First-principles data

* orthorhombic GeSiW (space group Amm2): r²SCAN unit cell volume 174.3 Å³, number of atoms in the cell 12, volume per atom 14.52 Å³